DFT results

1. MgTiZn in P4/nmm: r²SCAN distance between the nearest titanium and zinc atoms 2.72 Å, distance between the nearest magnesium and zinc atoms 2.85 Å
2. lead zirconate titanate 50/50 in R3, No. 146: r²SCAN elastic modulus c15 1.3 GPa
3. Cr4MnCu3O12 in Im-3, No. 204: r²SCAN bulk modulus 225 GPa
4. Sc2Nb2O7 in C2/m: PBEsol+DMFT largest paramagnetic-state d-shell local moment at long times 0.233 μ_B, maximum instantaneous local moment of a d shell 1.444 μ_B, quasiparticle mass renormalisation 1.215